Computed values

tetragonal Ni4W2Ta3 in I4/mmm, tetragonal
functional: r²SCAN
incompressibility: 249 GPa